DFT results

## CsLiWO4 (lithium cesium tungstate) (space group Cc)
r2SCAN results
electron mass (at 17° from c): 0.59 m_e
electron mass (at 17° from the normal to the bc plane): 0.61 m_e
electron mass (along b): 0.62 m_e

## SbP2O7 (space group P2_1/c)
r2SCAN results
electron mass (at 11° from c): 1.5 m_e
electron mass (at 11° from the normal to the bc plane): 2.6 m_e
electron mass (along b): 3.7 m_e